First-principles data

When rhombohedral MgHfAs$_2$ in R$\bar{3}$m is calculated with r2SCAN, the unit cell volume (hexagonal axes) is 246.4 Å³ and the number of formula units Z is 3.

We ran PBE on triclinic ordered In$_{0.5}$Al$_{1.5}$BAs$_3$ in P1 and found that its cell volume is 251.7 Å³ and its number of atoms in the cell is 12.